With r2SCAN+D3(BJ), we obtain for PdNiTe4 (space group P2/m) a lattice constant a of 5.180 Å, a lattice constant b of 3.942 Å, a lattice constant c of 6.864 Å, a density of 8.004 g/cm³, a mean distance to the nearest neighbour of 2.606 Å and a β of the conventional cell of 90.12 °.

Calculations on AuScO2 (space group P63/mmc) with DFT-r2SCAN yield an electron mass (in the ab plane) of 1.6 m_e and an electron mass (along c) of 0.33 m_e.

Calculations on Na3Cr2SbTe6 (space group C2/m) with r2SCAN+rVV10 yield a site moments (Cr) of 3.22 μB and a site moments (Sb) of 0.04 μB.

With DFT-r2SCAN, we obtain for Cu3Ag (space group P-1) a colour CIELAB (L*) of 86, a colour CIELAB (a*) of 2, a colour CIELAB (b*) of 10 and a colour CIELAB (C*) of 10.

Calculations on KGaC2O6 (space group R-3) with SevenNet-0 (machine-learned potential) yield an elastic constant C44 of 15.76 GPa, a Poisson's ratio (Hill average) of 0.274, a longitudinal speed of sound in a polycrystal of 5.287 km/s, a transverse speed of sound in a polycrystal of 2.949 km/s and an elastic Debye temperature of 421.9 K.

With DFT-r2SCAN, we obtain for the (10-2) surface plane of BaCuSiTe3 (space group Pc) a surface energy of 0.33 J/m2.

With r2SCAN+U, we obtain for TlNiCl3 (space group P63/mmc) a formation energy of -1.11 eV/atom.

Calculations on NbMnNiAl (space group F-43m) with DFT-r2SCAN yield a volume of 13.2 Å³/atom.

With DFT-r2SCAN, we obtain for Rb4IrO4 (space group I4/m) a hole mass (in the ab plane) of 29 m_e.

With HSE06 + SOC, we obtain for the junction between Ge and Si0.625Ge0.25Sn0.125 (substrate: Ge(001)) a hole barrier from the first layer into the second of 0.291 eV, a computed first layer's gap of 0.716 eV and a computed second layer's gap of 0.744 eV.

With DFT-r2SCAN, we obtain for iridium diphosphide (space group P21/c) a percent change of axes for 1 percent of volume (a) of 0.36, a percent change of axes for 1 percent of volume (b) of 0.30 and a percent change of axes for 1 percent of volume (c) of 0.31.

Calculations on ordered Cs0.25K0.75Li3SiO4 (space group I4/m) with DFT-r2SCAN yield a net magnetic moment of 0.00 μB/atom.

With DFT-r2SCAN, we obtain for Sr2InGaS5 (space group Cmc21) an electronic permittivity of 5.43, an ionic permittivity of 9.14, a refractive index of 2.33, a birefringence of 0.100, a reflectance below the gap of 0.160 and an electronic polarisability of 30.0 Å³ per formula unit.

With DFT-PBEsol, we obtain for a neutral C interstitial in Ag5Pb2O6 (space group P-31m) (26-atom cell) a density of states within about 0.4 eV of the Fermi level of 0.148 states/eV per atom.

Calculations on La3Sc2 (space group R-3m) with DFT-r2SCAN yield a formation energy of 0.09 eV/atom.

Calculations on electrons in MgSnAsP (space group I212121) with r2SCAN + SOC yield a Seebeck coefficient at 300 K (doping 1e+18 per cm³) of -241 μV/K, a Seebeck coefficient at 300 K (doping 1e+19 per cm³) of -88 μV/K and a Seebeck coefficient at 300 K (doping 1e+20 per cm³) of -70 μV/K.

Calculations on amorphous Si0.6Na0.33B0.07O1.47 with r2SCAN+rVV10 (remark: a learned potential made the glass) yield an electronic dielectric constant of 2.22 and a static dielectric constant of 5.72.

Calculations on PdCuAg2 (space group Pmma) with DFT-r2SCAN yield an electrons per atom (filled shells, Pd 4d) of 9.5, a band centre from the Fermi level (filled shells, Pd 4d) of -2.42 eV, an electrons per atom (filled shells, Cu 3d) of 9.8, a band centre from the Fermi level (filled shells, Cu 3d) of -2.20 eV, an electrons per atom (filled shells, Ag 4d) of 9.9 and a band centre from the Fermi level (filled shells, Ag 4d) of -4.72 eV.

Calculations on the (001) surface plane of KBe4As3 (space group P4/mmm) with DFT-r2SCAN yield a surface ionization energy of 1.30 eV.

With DFT-HSE06, we obtain for La3PdGa5O14 (space group P321) an electronic permittivity of 3.99, a refractive index of 2.00, a birefringence of 0.059, a reflectance below the gap of 0.111 and an electronic polarisability of 36.1 Å³ per formula unit.

With r2SCAN+rVV10, we obtain for the neutral V_F defect in GeTaF7 (space group P21) (site 2a at 0.38 0.98 0.4, F-rich) a unrelaxed formation energy of 5.61 eV and a change of net moment of 1 μB.

With r2SCAN+U, we obtain for MgCoGe2O6 (space group P-1) (at 300 K) a lattice thermal conductivity within one 100 nm grain (a) of 8.3 W/(m K), a lattice thermal conductivity within one 100 nm grain (b) of 5.4 W/(m K) and a lattice thermal conductivity within one 100 nm grain (c) of 5.3 W/(m K).

Calculations on ordered PbGe0.25Sn0.75 (space group Cm) with PET-OMat-S (machine-learned potential) (remark: without LO-TO splitting) yield a highest zone-center phonon frequency of 175 cm-1.

Calculations on La3PdZn2 (space group P4/mmm) with DFT-r2SCAN yield an absorption of a small sphere in water (400 to 700 nm) of 21 μm²/μm³ and an absorption of a small sphere in water (700 to 1350 nm) of 5.6 μm²/μm³.

With r2SCANh, we obtain for ZrSi2O6 (space group C2/m) a computed band gap of 5.28 eV.

With DFT-r2SCAN, we obtain for Ca4Ga5As (space group Amm2) a volume of 23.9 Å³/atom.

With MS0, we obtain for the neutral La_i defect in Mg2La2Sb2N (space group I4/mmm) (35-atom cell) a density of states within about 0.4 eV of the Fermi level of 0.387 states/eV per atom.

Calculations on Hf2NbSb (space group P4/mmm) with MS-B86bl yield a volume of 20.4 Å³/atom.

With r2SCAN+U, we obtain for AgCu3O4 (space group P42/m) a largest atomic moment of 0.65 μB and a magnetisation of 0.00 T.

Calculations on Ba2PbMoO6 (space group P21/c) with r2SCAN+rVV10 yield a volume of 15.9 Å³/atom.

Calculations on Sr3P6O6N8 (space group P-3) (at 600 K) with DFT-r2SCAN yield a cubic forces at classical thermal displacements percent of harmonic of 17, a four phonon percent of heat carrying phonons scattering of 14 and a tunnelling percent of conductivity of 28.

Calculations on the Sb_Te defect in ordered Mg0.75Cd0.25Te (space group P-43m) with the study of a defect in HSE06 (with r2SCAN+rVV10's lattice and size correction) yield a defect's donor level by HSE06, below the conduction-band bottom of 2.16 eV, a defect's acceptor level by HSE06, above the valence-band top of 0.92 eV and a defect's deepest level by HSE06, from the nearer band edge of 0.92 eV.